First-principles data

[hybrid DFT (HSE06)] SrSnTeO6 [P312, no. 149]: unit cell volume = 131.3 Å³, number of atoms in the cell = 9
[DFT (r2SCAN)] Li2Be11H24 [Cc, no. 9]: unit cell volume = 1211 Å³, number of atoms in the cell = 148
[DFT (r2SCAN)] Ag3In2SbSe6 [P-3m1, no. 164]: unit cell volume = 274.9 Å³, number of atoms in the cell = 12
[PBE+D3] LiAsSe2 [P4/mmm, no. 123]: unit cell volume = 78.35 Å³, number of formula units Z = 1
[DFT (r2SCAN)] CdHgSe2 [Cm]: unit cell volume = 467.5 Å³, number of atoms in the cell = 16
[DFT (r2SCAN)] Li6Mn2ON2S [Pc, no. 7]: unit cell volume (Z = 2) = 277.4 Å³
[PET-OMAD-S+D3(BJ) (machine-learned potential)] Be2BrCl3 [Cm]: unit cell volume = 261.7 Å³, number of atoms in the cell = 12
[DFT (r2SCAN)] Cr3Si-type Mo3Os: unit cell volume = 122.7 Å³, number of atoms in the cell = 8
[DFT-PBEsol] CoFe [Pm-3m, no. 221]: unit cell volume = 21.89 Å³, number of atoms in the cell = 2
[r2SCAN+U] MnAl2O5 [C2/m, no. 12]: unit cell volume = 154.9 Å³, number of atoms in the cell = 16
[r2SCAN+rVV10] MoNi3As3 [Pmmn, no. 59]: unit cell volume (14 atoms) = 193.3 Å³
[DFT-PBE] MoB [P-6m2, no. 187]: unit cell volume (Z = 1) = 22.84 Å³
[DFT (r2SCAN)] Nb3S5 [P1]: unit cell volume (32 atoms) = 589.4 Å³
[DFT (r2SCAN)] TiNbO3N [P21]: unit cell volume (12 atoms) = 123.1 Å³
[DFT-PBEsol] Zr6RuInSi [P-6]: unit cell volume = 181.6 Å³, number of formula units Z = 1, volume per atom = 20.18 Å³
[PET-OMAD-S (machine-learned potential)] Pt3Cd [R-3m, no. 166]: unit cell volume (hexagonal axes) = 188.7 Å³, number of atoms in the cell = 12, volume per atom = 15.73 Å³